| crystal | space group | system | functional | remark | result |
|---|---|---|---|---|---|
| LaGdCu₂O₂S₂ | P4mm | - | r²SCAN | - | principal EFG component V_zz at the La site 3.53 ×10²¹ V/m²; La-site field-gradient asymmetry parameter 0.00; size of the La NMR quadrupolar coupling C_Q 17.6 MHz; highest nuclear quadrupole resonance frequency of lanthanum 3.77 MHz; principal EFG component V_zz at the Gd site 14.8 ×10²¹ V/m²; Gd-site field-gradient asymmetry parameter 0.00 |
| ZnAl₂GeN₄ | I4̄2m | - | HSE | - | calculated minimum direct band gap 4.25 eV; calculated band gap in the presence of spin-orbit coupling 4.24 eV; volumetric mass density 4.75 g/cm3; E_hull (compound itself excluded from the hull) 13 meV/atom |
| Li₄Ca₃Mn₂N₆ | C2/m | - | r²SCAN | - | size of the Mn NMR quadrupolar coupling C_Q 46.4 MHz; highest nuclear quadrupole resonance frequency of manganese 13.1 MHz |
| W3Mo | C2/m | Ta substituting for Mo, 1 in 8 | HSE | - | density of states within about 0.4 eV of the Fermi energy 0.347 states/eV per atom |
| Zr3SiC | Pm-3m | - | HSE | - | density of states within about 0.2 eV of the Fermi energy 0.600 states/eV per atom |
| Al₀.₇₃Zr₀.₂₇O₁.₆₃₅ glass | - | - | r2SCAN+rVV10 | a learned potential made the glass | ε_∞ 3.42; static relative permittivity 13.0 |
| SrCoNiGe2 | I-4m2 | - | r2SCAN + spin-orbit coupling | - | Co orbital moment for magnetization along [110] 0.062 μB; Co orbital moment for magnetization along [1 1̄ 0] 0.063 μB |
| AgTa₃S₆ | P6₃/mcm | - | HSE | - | calculated band gap in the presence of spin-orbit coupling 0.00 eV |